Simulation summary

| Formula | Space group | Theory | Remark | Frequency of the highest polar LO mode [cm^-1] |
|---|---|---|---|---|
| In₂GeS | I4̄2d, No. 122 | r²SCAN and r²SCAN+rVV10 | - | 273 |
| AuCrSnS₃ | Cmcm, No. 63 | r²SCAN and PBEsol+U | - | 367 |
| SrMoF6 | R-3 | r²SCAN+U and HSE06 | - | 648 |
| Zn₃BeS₄ | R3m, No. 160 | r²SCAN | - | 621 |
| Na₂S₄O₆·2H₂O | C2, No. 5 | r²SCAN | - | 3737 |
| CaTiF₆ | Fm3̄m, No. 225 | r²SCAN | has imaginary modes | 703 |
| Ba₄Nb₂TeO₁₂ | R3m, No. 160 | r²SCAN | - | 863 |
| SrSnTeO6 | P312 | r²SCAN | - | 708 |
| BaSbF₅ | Pbcm, No. 57 | r²SCAN | - | 537 |
| HgZnSeS | R3m | r²SCAN and r²SCAN+rVV10 | - | 329 |
| Na₂Mg(CO₃)₂ | R3̄, No. 148 | r²SCAN | - | 1591 |
| Cd2Ru(CN)6 | P-31m | r²SCAN | - | 2114 |
| Ca₃Al₂O₆ | I4/mmm, No. 139 | r²SCAN | - | 825 |
| double perovskite Dy₂NiMnO₆ | - | r²SCAN+U and HSE06 | - | 697 |
| FePSe | P21/c | r²SCAN | - | 440 |
| Sr₃Ca₃As₄P₂ | P6̄2m, No. 189 | r²SCAN and r²SCAN+rVV10 | - | 266 |
| ScSeS | P1̄, No. 2 | r²SCAN | - | 358 |
| In6MoO12 | R-3 | r²SCAN | - | 695 |
| AlCr₂VO₆ | R3, No. 146 | r²SCAN+U and HSE06 | - | 779 |
| FeInAlF₆ | C2, No. 5 | r²SCAN+U and HSE06 | - | 644 |
| NiSc2TiO6 | R3 | r²SCAN+U and HSE06 | - | 763 |
| BaAgP₃O₉ | P2₁2₁2₁, No. 19 | r²SCAN | - | 1310 |
| Nb₂Ir₂InSb | I4̄2d, No. 122 | r²SCAN | - | 245 |
| SrCeO3 | Pnma | r²SCAN | - | 603 |